Simulation summary

C6 Cl2 Pb1 (R-3m, rhombohedral) / r2SCAN+rVV10 / total spin moment 0.00 μB per formula unit
Ba3Fe2SnO9 (P-3m1) / LDA / total spin moment 7.79 μB per formula unit
NiAgZnBi2 intermetallic (Cm, monoclinic) / r2SCAN+rVV10 / total spin moment 0.00 μB per formula unit
potassium chromium fluoride K3Cr2F9 (P6_3/mmc, hexagonal) / PBE+U / total spin moment 0.00 μB per formula unit
sodium cobalt ruthenium oxide Na2CoRuO4 (C2/m, monoclinic) / PBE (remark: another spin order may be lower) / total spin moment 4.83 μB per formula unit
Mg2Cr2Nb2O9 (C2) / PBE+U (remark: another spin order may be lower) / total spin moment 8.00 μB per formula unit
B2 O4 Zn1 (I-4, tetragonal) / HSE06 / total spin moment 0.00 μB per formula unit
lead beryllium titanium oxide Pb7BeTi12O32 (Cm, monoclinic) / HSE06+D3 / total spin moment 0.00 μB per formula unit
RhSi3 (C2/c) / r²SCAN / total spin moment 0.00 μB per formula unit
Hf3V2Se9Te (P3m1) / r²SCAN (remark: another spin order may be lower) / total spin moment 2.21 μB per formula unit
In1 Mg2 Sb1 Te2 (P3m1, trigonal) / r²SCAN / total spin moment 0.00 μB per formula unit
La3Ru intermetallic (Pnma, orthorhombic) / r²SCAN / total spin moment 0.00 μB per formula unit
Ru2Ir2Co5Pt (C2/m) / vdW-DF-C09 (remark: another spin order may be lower) / total spin moment 5.96 μB per formula unit
S4 Se2 Ti1 V2 (P-3m1, trigonal) / rVV10+SOC (remark: another spin order may be lower) / total spin moment 1.78 μB per formula unit
SrY7 intermetallic (Fm-3m, cubic) / r²SCAN / total spin moment 0.00 μB per formula unit
MnFe2Pd4Ni5 (P4mm) / PBEsol (remark: another spin order may be lower) / total spin moment 14.09 μB per formula unit
S1 Se1 Tb2 (I4_1/amd, tetragonal) / r²SCAN (remark: 4f moments left out) / total spin moment 0.00 μB per formula unit
silver tantalum telluride Ag3TaTe4 (P-43m, cubic) / SCAN / total spin moment 0.00 μB per formula unit
Ag1 Al1 Mg1 Te4 Zn1 (Pc, monoclinic) / r2SCAN+rVV10 / total spin moment 0.00 μB per formula unit
Fe2Co5Ni (I4/mmm) / HSE06 (remark: doubtful: the cells may be in different spin or electronic states, so their differences needn't come from the stated change) / total spin moment 16.59 μB per formula unit
Cs3ScTe3 (C2/m) / r2SCAN+rVV10 / total spin moment 0.00 μB per formula unit
Ge2 O5 Sr1 (Cmce, orthorhombic) / r²SCAN / total spin moment 0.00 μB per formula unit
manganese palladium bismuth antimonide Mn4Pd4BiSb3 (P-43m, cubic) / TM (remark: another spin order may be lower) / total spin moment 16.36 μB per formula unit
Mo3Rh intermetallic (Pm-3n, cubic) / r²SCAN / total spin moment 0.00 μB per formula unit
hafnium vanadium oxide HfVO4 (R-3m, rhombohedral) / WC (remark: another spin order may be lower) / total spin moment 1.00 μB per formula unit
magnesium iron oxide MgFe3O5 (Cmcm, orthorhombic) / r2SCAN+U / total spin moment 0.00 μB per formula unit
VPt2Al intermetallic (Fm-3m, cubic) / LDA (VWN) (remark: another spin order may be lower) / total spin moment 1.63 μB per formula unit
Fe2 Ni1 O6 Si1 (P2_1/c, monoclinic) / HSE06 (remark: the magnetic order is undecided) / total spin moment 2.0 μB per formula unit
TiRhZn intermetallic (P6_3/mmc, hexagonal) / r²SCAN / total spin moment 0.00 μB per formula unit
Ag1 La1 O1 Se1 (P4/nmm, tetragonal) / r²SCAN / total spin moment 0.00 μB per formula unit
Pt2Ni8Ga intermetallic (C2/m, monoclinic) / HISS (remark: another spin order may be lower) / total spin moment 7.35 μB per formula unit
FePt2Ni intermetallic (C2/m, monoclinic) / r²SCAN (remark: another spin order may be lower) / total spin moment 5.17 μB per formula unit